Calculated properties

KNaLiVTe4 (I-4) was studied in PBEsol+DMFT, where its largest lasting moment of a d shell in the paramagnet equals 0.030 μB and its largest instantaneous moment of a d shell equals 1.800 μB.
Within PBEsol+DMFT, manganese tantalate (MnTa₂O₆) (C2/m) is found to have a largest lasting moment of a d shell in the paramagnet of 4.851 μB and a largest instantaneous moment of a d shell of 4.867 μB.
CuAu-I-type MnPt (biaxial ε_∥ = +2%, (100) plane) was studied in PBEsol+DMFT, where its largest lasting moment of a d shell in the paramagnet equals 3.821 μB and its largest instantaneous moment of a d shell equals 3.942 μB.
Within PBEsol+DMFT, Pd₃La₄O₈ (I4/mmm) (biaxial ε_∥ = +1.6%, (001) plane) is found to have a largest lasting moment of a d shell in the paramagnet of 0.245 μB, a largest instantaneous moment of a d shell of 0.944 μB and a mass enhancement of the quasiparticles of 1.880.
Sn₂MnZr₃Hf₃ (P6̄2m) was studied in PBEsol+DMFT, where its largest lasting moment of a d shell in the paramagnet equals 0.452 μB and its largest instantaneous moment of a d shell equals 2.014 μB.
Within PBEsol+DMFT, Al₂Ti (Pmmn) is found to have a largest lasting moment of a d shell in the paramagnet of 0.191 μB, a largest instantaneous moment of a d shell of 1.664 μB and a mass enhancement of the quasiparticles of 1.144.
MnIr₄ (C2/m) was studied in PBEsol+DMFT, where its largest lasting moment of a d shell in the paramagnet equals 2.521 μB and its largest instantaneous moment of a d shell equals 3.015 μB.
NiAuPd3Al (P-6m2) was studied in PBEsol+DMFT, where its largest lasting moment of a d shell in the paramagnet equals 0.252 μB, its largest instantaneous moment of a d shell equals 1.003 μB and its mass enhancement of the quasiparticles equals 1.433.
Ni incorporated on the Pt sublattice in L12-ordered PtFe₃ (sublattice concentration 1/8) was studied in PBEsol+DMFT, where its largest lasting moment of a d shell in the paramagnet equals 2.289 μB and its largest instantaneous moment of a d shell equals 2.649 μB.
AgCr₃S₈ (C2/m) was studied in PBEsol+DMFT, where its largest lasting moment of a d shell in the paramagnet equals 2.874 μB and its largest instantaneous moment of a d shell equals 3.159 μB.
Within PBEsol+DMFT, B11 AgTi is found to have a largest lasting moment of a d shell in the paramagnet of 0.100 μB, a largest instantaneous moment of a d shell of 1.673 μB and a mass enhancement of the quasiparticles of 1.130.
Within PBEsol+DMFT, a neutral I interstitial in SrFeO6I (P312) (27-atom cell) (remark: not the ground state) is found to have a largest lasting moment of a d shell in the paramagnet of 4.723 μB and a largest instantaneous moment of a d shell of 4.750 μB.
Fe3SnCd2 (P4/mmm) (on the lattice of Fe3GaCd2) was studied in PBEsol+DMFT, where its largest lasting moment of a d shell in the paramagnet equals 2.192 μB and its largest instantaneous moment of a d shell equals 2.474 μB.
Within PBEsol+DMFT, ZnRuMn₂C (P4/mmm) (remark: not the ground state) is found to have a largest lasting moment of a d shell in the paramagnet of 2.218 μB and a largest instantaneous moment of a d shell of 2.750 μB.
Mo₂Ta₃ (R3̄m) was studied in PBEsol+DMFT, where its largest lasting moment of a d shell in the paramagnet equals 0.008 μB, its largest instantaneous moment of a d shell equals 1.710 μB and its mass enhancement of the quasiparticles equals 1.026.
Cl incorporated on the C sublattice in rock-salt niobium carbide (sublattice concentration 1/16) was studied in PBEsol+DMFT, where its largest lasting moment of a d shell in the paramagnet equals 0.074 μB and its largest instantaneous moment of a d shell equals 1.663 μB.
Co₂CaSiSb (I4mm) was studied in PBEsol+DMFT, where its largest lasting moment of a d shell in the paramagnet equals 0.184 μB, its largest instantaneous moment of a d shell equals 1.371 μB and its mass enhancement of the quasiparticles equals 1.372.
a Ni₄Pt₅Co(110) slab (P4/mmm) (d_slab = 3.8 Å) was studied in PBEsol+DMFT, where its largest lasting moment of a d shell in the paramagnet equals 1.821 μB and its largest instantaneous moment of a d shell equals 1.989 μB.
Mo₂NbO₆ (P4₂/mnm) (biaxial ε_∥ = -3%, (100) plane) was studied in PBEsol+DMFT, where its largest lasting moment of a d shell in the paramagnet equals 0.286 μB, its largest instantaneous moment of a d shell equals 1.665 μB and its mass enhancement of the quasiparticles equals 1.388.
Within PBEsol+DMFT, V₂MgO₅ (Cmcm) (under an applied pressure of 12 GPa) is found to have a largest lasting moment of a d shell in the paramagnet of 1.003 μB and a largest instantaneous moment of a d shell of 1.590 μB.
Within PBEsol+DMFT, NiIrGe₄ (P4/mmm) is found to have a largest lasting moment of a d shell in the paramagnet of 0.042 μB, a largest instantaneous moment of a d shell of 0.985 μB and a mass enhancement of the quasiparticles of 1.053.
Within PBEsol+DMFT, Fe₂MgSr₃O₉ (P3̄m1) (-4.5% (0001) biaxial strain, out-of-plane dimension fixed) is found to have a largest lasting moment of a d shell in the paramagnet of 2.767 μB and a largest instantaneous moment of a d shell of 3.044 μB.
Pt₂Nb (Immm) was studied in PBEsol+DMFT, where its largest lasting moment of a d shell in the paramagnet equals 0.094 μB, its largest instantaneous moment of a d shell equals 1.722 μB and its mass enhancement of the quasiparticles equals 1.062.
Within PBEsol+DMFT, Rb2NbBr2I4 (C2/m) (+0.5% uniaxial strain along [100]) is found to have a largest lasting moment of a d shell in the paramagnet of 0.990 μB and a largest instantaneous moment of a d shell of 1.725 μB.